{"formula": "ZrInAl2", "sg": "No. 119", "xc": "PET-MAD-S 1.6 (machine-learned potential)", "shear modulus (Hill average) [GPa]": 73.09, "Young's modulus (Hill average) [GPa]": 173.6, "elastic constant C11 [GPa]": 176.8, "elastic constant C12 [GPa]": 72.12, "elastic constant C13 [GPa]": 42.01, "elastic constant C33 [GPa]": 171.3}
{"formula": "chalcopyrite ZnGeSb2", "sg": "I-42d", "xc": "MACE-MPA-0 (machine-learned potential)", "shear modulus (Hill average) [GPa]": 15.43, "Young's modulus (Hill average) [GPa]": 41.79, "elastic constant C11 [GPa]": 57.68, "elastic constant C12 [GPa]": 42.27, "elastic constant C13 [GPa]": 42.05, "elastic constant C33 [GPa]": 62.24}